Calculated properties

* orthorhombic Cd₂Ag₃ in #71: r2SCAN unit-cell volume 184.1 Å³, number of atoms in the cell 10
* HfZrSn2O8 in Immm: MACE-MPA-0 (machine-learned potential) unit-cell volume 308.9 Å³, number of formula units Z 2
* cubic Tb₂Mn₂O₇ in #227: PBE+U unit-cell volume 1017 Å³, number of formula units Z 8
* orthorhombic BaIn₂ in #74: PBEsol unit-cell volume (Z = 4) 373.8 Å³
* orthorhombic K₂PdP₂ in #63: r2SCAN+rVV10 unit-cell volume (Z = 4) 479.8 Å³, volume per atom 23.99 Å³
* hexagonal Mn₆Bi₂P in #189: SCAN+rVV10 unit-cell volume (Z = 1) 152.7 Å³, volume per atom 16.97 Å³
* monoclinic BaSr₂CdTe₄ in #10: r2SCAN unit-cell volume 298.2 Å³, number of atoms in the cell 8
* Ca2Al3Ge in Cm: r2SCAN unit-cell volume 263.8 Å³, number of formula units Z 2
* triclinic CaAgTe₂ in #1: r2SCAN unit-cell volume 2362 Å³, number of atoms in the cell 80
* cubic double perovskite Cs₂AgInBr₆: PBEsol unit-cell volume (40 atoms) 1300 Å³
* trigonal NbWS₃Se in #156: GFN1-xTB (tight binding) (remark: doubtful: it relaxed to a cell whose proportions differ from the given one's by over 8%) unit-cell volume 102.2 Å³, number of atoms in the cell 6
* monoclinic Ca₂PbSnO₆ in #14: r2SCANh unit-cell volume 257.5 Å³, number of atoms in the cell 20, volume per atom 12.87 Å³
* monoclinic Y₂Nb₂SiO₉ in #12: SevenNet-0 (machine-learned potential) unit-cell volume 701.3 Å³, number of formula units Z 4, volume per atom 12.52 Å³
* antifluorite K2Se in Fm-3m: PBE+D3(BJ) unit-cell volume 444.6 Å³, number of formula units Z 4
* laitakarite (Bi₄Se₃) in #166: rev-vdW-DF2 unit-cell volume (hexagonal axes, Z = 3) 644.3 Å³
* trigonal Ga₄As₃Sb in #156: PBEsol+D3(BJ) unit-cell volume 187.0 Å³, number of formula units Z 1
* rhombohedral ordered Hg₀.₇₅Zn₀.₂₅S₀.₂₅Te₀.₇₅ in #160: PBEsol unit-cell volume (hexagonal axes) 726.4 Å³, number of atoms in the cell 24
* Cu2O in Pn-3m: rigid-ion Morse (force field) unit-cell volume 77.87 Å³, number of atoms in the cell 6
* cubic LiTaPtHg in #216: r2SCAN unit-cell volume (16 atoms) 255.7 Å³
* Sc4HfAl2 in R-3m: PET-OMat-S (machine-learned potential) unit-cell volume (hexagonal axes) 448.0 Å³, number of formula units Z 3
* alpha-ThSi2-type LaSi2 in I41/amd: vdW-DF3-opt2 unit-cell volume (12 atoms) 257.5 Å³
* monoclinic In₃AlN₄ in #6: PET-OMAD-S (machine-learned potential) unit-cell volume 113.0 Å³, number of formula units Z 1
* CaLa2ZrO6 in P21/c: PBEsol unit-cell volume 286.1 Å³, number of formula units Z 2, volume per atom 14.30 Å³
* SrLu2Hf4S12 in C2/m: r2SCAN+rVV10 unit-cell volume 922.3 Å³, number of formula units Z 2